{"formula": "Ga3Al2P4Sb", "sg": "Cm", "xc": "PBEsol", "volume of the unit cell [Å³]": 434.6, "number of atoms in the cell": 20}
{"formula": "RuMo", "sg": "Pmmn", "xc": "MACE-MPA-0 (machine-learned potential)", "volume of the unit cell (4 atoms) [Å³]": 59.18}
{"formula": "Pb3SeTe2", "sg": "P-3m1", "xc": "PBEsol", "volume of the unit cell [Å³]": 190.0, "number of formula units Z": 1, "volume per atom [Å³]": 31.67}
{"formula": "ZnLi2S2", "sg": "P3m1", "xc": "r2SCAN", "volume of the unit cell (Z = 1) [Å³]": 82.60}
{"formula": "NiLaY2", "sg": "P4mm", "xc": "PET-OMat-S (machine-learned potential)", "volume of the unit cell (Z = 1) [Å³]": 109.6, "volume per atom [Å³]": 27.40}
{"formula": "MoSeTe", "sg": "P-6m2", "xc": "PET-OMat-S+D3(BJ) (machine-learned potential)", "volume of the unit cell (Z = 2) [Å³]": 131.0}
{"formula": "ferroelectric orthorhombic ZrO2", "xc": "MACE-MPA-0 (machine-learned potential)", "volume of the unit cell (12 atoms) [Å³]": 141.8}
{"formula": "ZnHf2", "sg": "I4/mmm", "xc": "r2SCAN", "volume of the unit cell (6 atoms) [Å³]": 117.1}
{"formula": "anti-CdCl2-type Cs2O", "xc": "HSE06+D3", "volume of the unit cell (hexagonal axes) [Å³]": 299.8, "number of formula units Z": 3, "volume per atom [Å³]": 33.31}
{"formula": "ZnAcCsSe3", "sg": "Cmcm", "xc": "r²SCAN+rVV10", "volume of the unit cell (24 atoms) [Å³]": 813.4, "volume per atom [Å³]": 33.89}
{"formula": "ZnMgSiO4", "sg": "I212121", "xc": "rigid-ion Morse (force field)", "volume of the unit cell [Å³]": 321.0, "number of formula units Z": 4}
{"formula": "CuAu5Se3", "sg": "P1", "xc": "r²SCAN+rVV10", "volume of the unit cell (72 atoms) [Å³]": 1490}
{"formula": "VLaF7", "sg": "C2/c", "xc": "r²SCAN+U+rVV10", "volume of the unit cell (Z = 4) [Å³]": 490.0}
{"formula": "SnPbS2", "sg": "R-3m", "xc": "WC", "volume of the unit cell (hexagonal axes, 12 atoms) [Å³]": 302.1, "volume per atom [Å³]": 25.18}
{"formula": "Sc2Te2S", "sg": "R-3m", "xc": "rev-vdW-DF2", "volume of the unit cell (hexagonal axes, 15 atoms) [Å³]": 378.7}
{"formula": "Ba2SnO2Se2", "sg": "P21/m", "xc": "r2SCAN", "volume of the unit cell [Å³]": 349.1, "number of formula units Z": 2, "volume per atom [Å³]": 24.93}
{"formula": "ordered Mg0.5Zn0.5La", "sg": "P4/mmm", "xc": "PBEsol", "volume of the unit cell [Å³]": 109.4, "number of atoms in the cell": 4, "volume per atom [Å³]": 27.35}
{"formula": "Ta5Mo4Ni", "sg": "P4/mmm", "xc": "r²SCAN+rVV10", "volume of the unit cell [Å³]": 160.7, "number of formula units Z": 1, "volume per atom [Å³]": 16.07}
{"formula": "Cr2K3P3S12", "sg": "P21/c", "xc": "r²SCAN+rVV10", "volume of the unit cell (Z = 4) [Å³]": 2056}
{"formula": "AlTaHfC", "sg": "P-6m2", "xc": "PBE", "volume of the unit cell [Å³]": 123.4, "number of formula units Z": 2}
{"formula": "Zn2STe", "sg": "R3m", "xc": "PBEsol", "volume of the unit cell (hexagonal axes) [Å³]": 281.6, "number of atoms in the cell": 12, "volume per atom [Å³]": 23.47}
{"formula": "IrGe2", "sg": "Fm-3m", "xc": "PBEsol", "volume of the unit cell [Å³]": 206.1, "number of atoms in the cell": 12}
{"formula": "Na5NiO2S", "sg": "P4/mmm", "xc": "r2SCAN", "volume of the unit cell (Z = 1) [Å³]": 165.2, "volume per atom [Å³]": 18.35}
{"formula": "InSc3N4", "sg": "P4/mmm", "xc": "MACE-MPA-0 (machine-learned potential)", "volume of the unit cell [Å³]": 95.23, "number of formula units Z": 1}